First-principles data

Li₂AlInSe₄ [I4̄]
functional: HSE06
elastic modulus C13: 31.73 GPa
elastic modulus C33: 53.18 GPa
elastic modulus C44: 26.07 GPa
Poisson's ratio (Voigt–Reuss–Hill average): 0.294
polycrystalline P-wave velocity: 3.893 km s⁻¹
polycrystalline shear wave velocity: 2.102 km s⁻¹

LaPd₅As₂ [Immm]
functional: r2SCAN
C44: 5.2 GPa
C55: 35.2 GPa
C66: 30.3 GPa

MnPd₃Pt₂ [Cmmm], (0 1 0) face, terminated by PdPt over MnPd
functional: r2SCAN
site-projected magnetic moment of the outermost Mn atoms: 4.11 μ_B

GeSiS₄ [I4̄], Sb_Ge, defect formation energy minimized over growth conditions
functional: r²SCAN with HSE06 band edges
formation energy ΔEf with the Fermi level at the center of the bandgap: 1.13 eV

FrPaBr₆ [R3̄m]
functional: r²SCAN+rVV10
energy above hull (E_hull): 0.0 meV/atom
mass density: 4.72 g/cm^3
formation energy per atom including spin-orbit coupling: -1.732 eV/atom

cubic ye'elimite (calcium sulfoaluminate) [I4̄3m]
functional: r2SCAN
Ca-site Vzz: 3.70 ×10²¹ V/m²
electric field gradient asymmetry η at the calcium nucleus: 0.00
unsigned quadrupole coupling constant (QCC) of Ca: 3.65 MHz
highest Ca NQR frequency: 0.782 MHz
Al-site Vzz: 1.61 ×10²¹ V/m²
electric field gradient asymmetry η at the aluminum nucleus: 0.00

LaMnCo2 [Pmmn]
functional: r²SCAN+SOC
spin magnetization: 0.94 T

Ag4Zn [C2/m]
functional: PBEsol
elastic Debye temperature θD: 215.6 K

CaCuGeSi2 [I4mm]
functional: PBEsol
electrical resistivity at 300 K: 16.5 micro-ohm cm

zinc selenide, Ru_Zn
functional: r²SCAN with HSE06 band edges
number of unpaired spins in charge state +2: 0.00
number of unpaired spins in charge state +1: 1
number of unpaired spins in charge state 0: 2
number of unpaired spins in charge state -1: 3

Ti₂Fe₂Co₂InGa [P4̄m2]
functional: r2SCAN
volume-normalised absorption cross-section of a small spherical particle in water over 400–700 nm: 11 μm²/μm³
volume-normalised absorption cross-section of a small spherical particle in water over 700–1350 nm: 5.6 μm²/μm³

Mg₂CdZn₂Te₅ [C2], temperature: 900, bands: hse06, carriers: holes, doping: 19
functional: r²SCAN's bands fitted to HSE06's (with spin-orbit coupling)
energy gap Eg of the band structure used, at the HSE06+SOC level: 2.23 eV

Mg₈RhAg₂ [C2/m]
functional: r2SCAN
N(EF): 0.33 per eV per atom

Pd₃TeS₃Se₂ [Cm], in the unit cell of Pt₃TeS₃Se₂
functional: r²SCAN+D3(BJ)
nearest-neighbor distance averaged over all atoms: 2.475 Å
average distance from the Pd site to its 6 nearest neighbors: 2.498 Å

Na₂SrP₄O₁₂ [P4/nbm], conduction-band electrons
functional: r²SCAN+SOC
maximum PF/τ at 600 K with a Seebeck coefficient of at least 100 μV/K in magnitude: 8.3 ×10¹⁰ W/(m K² s)

Ba3VO6 [Cmc21], Cs substituting for Ba (7-fold site), 16.7% Cs
functional: PBEsol
largest local magnetic moment (spin contribution): 0.561 μ_B

cadmium bromide/germanium selenide heterobilayer
functional: r²SCAN+rVV10
interfacial binding energy (Eb): 13.1 meV/Å^2
interlayer separation: 3.44 Å
interface dipole (ID): -0.101 eV

Cu₁₀AlIn [P6̄2m]
functional: r2SCAN
reflectance at 589 nm: 80.37 %
extinction coefficient κ (λ = 589 nm): 4.019
optical constant n at 193 nm: 1.157
extinction coefficient κ (λ = 193 nm): 1.701

SrV₂(PO₄)₂·2H₂O [C2/m]
functional: HSE06
theoretical electronic band gap: 3.96 eV

NaAlSi [P4/nmm]
functional: r2SCAN
plasma frequency: 1.6 eV
Fermi-surface rms of the electron group velocity: 0.38 ×10⁶ m/s
D(EF) including both spins: 0.14 per eV per atom
λ: 0.31
electron-phonon coupling parameter for transport: 0.42
phonon energy at which the cumulative transport electron-phonon coupling reaches half its total: 22 meV

BaNiMo2O8 [R-3], at 300 K
functional: r²SCAN+U
κL: 1.7 W m⁻¹ K⁻¹
isotope-pure lattice thermal conductivity (LTC): 1.7 W m⁻¹ K⁻¹
phonon thermal conductivity for a grain size of 100 nm: 1.5 W m⁻¹ K⁻¹
phononic thermal diffusivity: 0.78 mm²/s
volumetric heat capacity at constant volume: 2.21 MJ/(m³ K)
anharmonic phonon linewidth as a percentage of phonon frequency (weighted by heat capacity): 3.5

a-La₂O₃–HfO₂–Al₂O₃ (50.8 mol% La₂O₃, 33.3 mol% HfO₂, 15.8 mol% Al₂O₃)
functional: r²SCAN with HSE06's shift
remark: a learned potential made the glass
theoretical optical gap E_opt from Tauc extrapolation: 5.443 eV
index of refraction (n) for 633 nm light: 2.006

CdC₄N₂H₄Cl₂ [C2/m]
functional: r²SCAN+rVV10
dNN(C–H): 1.08 Å
dNN(C–N): 1.33 Å
dNN(Cd–N): 2.38 Å
dNN(Cd–Cl): 2.62 Å

Pb₂CdS₂Se [C2/m]
functional: PBEsol
average volume per atom: 24.6 Å^3/atom